Within r2SCAN+rVV10, amorphous Al0.38In0.36Sn0.26Ox (remark: a learned potential made the glass) is found to have a ρ of 5.624 g/cm³, a Young's modulus E of 128.668 GPa, an average cation coordination of 5.273, an average bond distance of 2.010 Å and a formation energy E_f of -2.293 eV/atom.

CaMn2PN [Cmcm] was studied in r²SCAN, where its theoretical minimum direct band gap equals 0.30 eV.

Within r²SCAN, NaEu3(SO4)4 [Pm] is found to have a mean Bader charge on sodium atoms of 0.93 e, a mean Bader charge on europium atoms of 1.94 e, a mean Bader charge on sulfur atoms of 4.08 e and a mean Bader charge on oxygen atoms of -1.44 e.

orthorhombic TiIBr2 [#38] was studied in r2SCAN+U+rVV10 shifted to the HSE06 gap, where its theoretical E_onset − E_g equals 0.03 eV, its direct absorption onset at α = 10 μm⁻¹ equals 2.92 eV, its direct-transition absorption coefficient α(589 nm) equals 0.00 per μm and its theoretical maximum power conversion efficiency of a 0.5 μm thick solar cell from direct absorption equals 13.1 %.

trigonal Ti2Ni4ZnAl [#164] (uniaxial strain ∥ [1-100]: -2.4%) was studied in r²SCAN, where its density of states within about 0.2 eV of the Fermi energy equals 0.739 states/eV per atom, its energy relative to the unstrained structure equals 4.450 meV per atom and its uniaxial stress (+ tensile, − compressive) equals -4.551 GPa.

amorphous Ti0.71Ta0.16Zr0.13Ox was studied in r2SCAN+rVV10 (remark: a learned potential made the glass), where its mean Born effective charge of oxygen equals -2.62 e, its mean Born effective charge of tantalum equals 6.31 e, its mean Born effective charge of titanium equals 5.25 e and its mean Born effective charge of zirconium equals 5.55 e.

Within r²SCAN, hexagonal Y3Mg3CuZn2 [#189] is found to have a visible transmittance T_vis at a film thickness of 10 nm of 32 %, a hyperbolic spectral bandwidth Δ(ħω) of 0.00 eV and a mean imaginary dielectric constant ε₂ due to interband transitions at wavelengths of 800 to 2500 nm of 34.

Within r2SCAN with hybrid band edges, Sc0.9Y0.1O1.5 deposited on 4H-SiC (remark: a learned potential made the glass) is found to have a valence band offset of 4H-SiC with respect to Sc0.9Y0.1O1.5 of 2.279 eV.

Within r²SCAN, a (11-1)-oriented surface of monoclinic K4Ti3S14 [#15] (K-terminated, with S beneath, from the bulk band edges) is found to have a conduction band minimum below the vacuum level of 3.06 eV.

orthorhombic Ca2ZnHfS5 [#36] (at a temperature of 300 K) was studied in r²SCAN, where its κ-weighted median phonon group velocity for transport along the most conductive direction equals 1.8 km s⁻¹ and its τ_median of heat carriers along the axis of largest κ equals 4.0 ps.

Within r²SCAN, monoclinic LuBiO4 [#13] is found to have an electronic contribution to the dielectric constant of 6.19, an ionic dielectric constant ε_ion of 41.5, a refractive index n of 2.49, an optical birefringence of 0.183, a normal-incidence reflectivity from ε_∞ of 0.182 and an electronic polarisability of 11.5 Å³ per formula unit.

rhombohedral Cu6Zn8Ga [#148] was studied in r²SCAN, where its bare plasma frequency ω_pl equals 6.85 eV, its √⟨v_F²⟩ equals 8.90 ×10⁵ m/s, its ρ_0λ product equals 10.1 ×10⁻¹⁶ Ω m², its lowest Drude plasma frequency equals 6.59 eV, its largest principal plasma frequency equals 6.98 eV and its ρ_0λ along the best axis equals 10.0 ×10⁻¹⁶ Ω m².

Within PET-OMat-S (machine-learned potential), tetragonal CoFeAs [#129] is found to have a lowest q = 0 optical phonon frequency ν_opt (minus sign if imaginary) of 104.0 1/cm.

Within r²SCAN, a (100)-oriented surface of monoclinic Co5NiAl6 [#10] (t_film = 12.0 Å) is found to have a γ_surf of 2.25 J/m^2.

trigonal NaCu4S4 [#164] was studied in r2SCAN with the coupling to phonons, where its Sommerfeld coefficient γ (r2SCAN, SOC-corrected where applicable) equals 6.30 mJ/(mol K²).

Within r²SCAN, monoclinic YNi2Te3 [#11] is found to have an occupation n_4d per Y atom of 2.1, an occupation n_3d per Ni atom of 8.9, an E_F-referenced center of mass of the occupied Ni 3d partial DOS of -1.79 eV, an occupation n_5s per Te atom of 1.8, an E_F-referenced center of mass of the occupied Te 5s partial DOS of -11.57 eV and an occupation n_5p per Te atom of 4.4.

Within r²SCAN, monoclinic Li3BiMg2O6 [#12] is found to have a hole eff. mass (8° from ab-plane normal) of 1.3 m0, a m* of holes at 8° from the a-axis of 3.7 m0 and a m_h* along b of 5.5 m0.

Within r2SCAN+rVV10, triclinic C24H24MnN6O8S2 [#2] is found to have a site-resolved magnetic moment (Mn) of 4.20 μB.

CsLi4NbO5 [P-1] was studied in r2SCAN shifted to the HSE06 gap, where its static refractive index n(0) equals 1.84, its electronic contribution to the dielectric constant equals 3.38, its refractive index n (λ = 589 nm) equals 1.87, its long-wavelength birefringence equals 0.026, its birefringence at 589 nm equals 0.031 and its Abbe value equals 36.

Within r²SCAN, Y3O2N [Pnma] is found to have a g(E_F) of 0.27 per eV per atom.

Within r2SCAN + spin-orbit coupling, mobile holes (h⁺) in monoclinic Zn2Si2As3P [#5] is found to have a max. power factor/τ (Seebeck magnitude ≥ 100 μV/K, T = 300 K) of 9.1 ×10¹⁰ W/(m K² s) and a max. power factor/τ (Seebeck magnitude ≥ 100 μV/K, T = 600 K) of 39 ×10¹⁰ W/(m K² s).

tetragonal BaPt3Si [#99] was studied in r²SCAN, where its net magnetic moment μ equals 0.00 μ_B/atom.

tetragonal Hf2TaAl [#123] was studied in r²SCAN, where its bare plasma frequency ω_pl equals 4.46 eV, its √⟨v_F²⟩ equals 4.09 ×10⁵ m/s, its ρ_0λ product equals 10.7 ×10⁻¹⁶ Ω m², its lowest Drude plasma frequency equals 2.89 eV, its largest principal plasma frequency equals 5.07 eV and its ρ_0λ along the best axis equals 8.51 ×10⁻¹⁶ Ω m².

A sheet of BiSbSeTe2 [Cm] (1 layer) was studied in HISS, where its valence band maximum below the vacuum level equals 5.57 eV.

Within r2SCAN+rVV10, orthorhombic WTaTe4 [#35] is found to have an atomic volume of 27.0 Å³/atom.

Zr3In2 [R-3m] was studied in r2SCAN-L (remark: doubtful: it includes the strain energy of another functional's geometry), where its E_f equals -0.23 eV/atom.

monoclinic RbKSiSe2S [#12] was studied in r2SCAN+rVV10 shifted to the HSE06 gap, where its static refractive index n(0) equals 1.97, its electronic contribution to the dielectric constant equals 3.89, its refractive index n (λ = 589 nm) equals 2.04, its long-wavelength birefringence equals 0.152, its birefringence at 589 nm equals 0.185 and its Abbe value equals 20.

Within rev-vdW-DF2, 1T-manganese ditelluride [#164] is found to have an elastic stiffness c12 of 11.14 GPa, an elastic stiffness c13 of 25.82 GPa, an elastic stiffness c33 of 40.59 GPa, an elastic stiffness c44 of 14.69 GPa, a maximum site-projected spin moment of 2.977 μB and a magnetocrystalline anisotropy energy (MAE, easy axis positive) of 0.827 meV per atom. When MnTe2 (pyrite, Pa-3) is measured, the ordered moment is 5 μB (for Mn).

Within r²SCAN, cubic ZrIr2Zn [#225] (constrained to the ZrCu2Zn lattice) (remark: doubtful) is found to have a resistivity ρ at 300 K of 10.8 μΩ cm.

Within r²SCAN, matlockite-type PmOCl is found to have an average electron effective mass of 0.52 m0.

tetragonal CaAg2O4 [#88] was studied in r²SCAN, where its atomic volume equals 12.7 Å³/atom.

Within HSE, tetragonal CsK2Au3 [#123] is found to have a theoretical E_gap of 0.00 eV.